HSEsol run on CsAlTeS [C2] finished: net magnetic moment per f.u. = 0.00 μ_B
DFT (r2SCAN) run on Mo₄PdAu [P2/m] finished: total magnetic moment per formula unit = 0.00 μB
r2SCAN+rVV10 run on La₂CoSb₃ [P1̄] finished: magnetic moment per formula unit = 0.00 μB
DFT (PBE) run on RuRhCo [Imm2] (remark: another spin order may be lower) finished: net moment per formula unit = 0.81 μB
r2SCAN+U run on Y₈Cu₄MnFe₃O₂₀ [Pm] finished: total spin moment = 0.00 μB per formula unit
DFT (r2SCAN) run on ScZrTiOs₃ [P6₃mc] finished: net magnetic moment = 0.00 μB/formula unit
DFT (r2SCAN) run on SrCuO₂ [Cmcm] finished: total magnetic moment = 0.00 μB per formula unit
r2SCAN+rVV10 run on LiCaAs [Pnma] finished: magnetic moment per formula unit = 0.00 μB
r2SCAN+U run on CdGeO₃ ilmenite finished: net magnetic moment = 0.00 μB per formula unit
r2SCAN+rVV10 run on LuSi₂ [P6/mmm] finished: magnetic moment per formula unit = 0.00 μB
DFT (r2SCAN) run on SrAuIn₃ [I4mm] finished: magnetic moment per formula unit = 0.00 μB
DFT (r2SCAN) run on Sc₂CoCuSn₂ [P3m1] finished: net moment per formula unit = 0.00 μB
DFT (LDA) run on Pb₂FeCoO₆ [Fm3̄m] (remark: another spin order may be lower) finished: total spin moment = 4.76 μB per formula unit
DFT (PBE) run on Fe₄PbAs [P4mm] (remark: another spin order may be lower) finished: magnetic moment per formula unit = 9.4 μB
MN15-L run on CrAu₈ [I4/mmm] finished: total magnetic moment = 4.58 μB per formula unit
DFT (r2SCAN) run on Rb2Pt3Tl5 [Fmmm] finished: magnetic moment per formula unit = 0.00 μB
r2SCAN+rVV10 run on TlAlTe₂ [P2₁/c] finished: magnetic moment per formula unit = 0.00 μB
DFT (r2SCAN) run on Li₃Ta₈Ir₈Al₃Sn₃Ge₂ [R3m] finished: total magnetic moment per formula unit = 0.00 μB
hybrid DFT (HSE06) run on RuFeCoGa [P42/mmc] (remark: another spin order may be lower) finished: total spin moment = 4.95 μB per formula unit
DFT (r2SCAN) run on LiBO₂ [Pna2₁] finished: total spin moment = 0.00 μB/formula unit
r2SCAN+rVV10 run on RbErS₂ [R3̄m] (remark: 4f moments left out) finished: magnetic moment = 0.00 μB per formula unit
DFT (r2SCAN) run on Cu2HfTe3 [C2/m] finished: magnetic moment per formula unit = 0.00 μB
DFT (r2SCAN) run on Ba₂HfIrO₆ [Fm3̄m] finished: magnetic moment per formula unit = 1.0 μB
DFT (r2SCAN) run on V₄WMn₅ [P4/mmm] finished: net magnetic moment per f.u. = 2.48 μ_B
DFT (PBEsol) run on Co4NiVS8 [R3m] (remark: other calculations of this phase find no net moment) finished: total magnetic moment per formula unit = 0.91 μB
revPBE run on URu2Si2 [I4/mmm] (remark: in its own antiferromagnetic order) finished: total magnetic moment = 0.00 μB per formula unit
DFT (PBE) run on CsAuHg [F4̄3m] finished: net moment = 0.00 μB/formula unit
r2SCAN+rVV10 run on L12 MnNi₃ finished: total spin moment = 5.51 μB/formula unit
DFT (r2SCAN) run on CsCuZrSe₃ [Cmcm] finished: total magnetic moment per formula unit = 0.00 μB
r2SCAN+rVV10 run on CsAgCdSe₂ [Cmme] finished: total spin moment = 0.00 μB per formula unit
DFT (r2SCAN) run on ScMgTl [Cmmm] finished: total spin moment = 0.00 μB per formula unit
r2SCAN+rVV10 run on SrPoO₃ [Pnma] finished: total magnetic moment per formula unit = 0.00 μB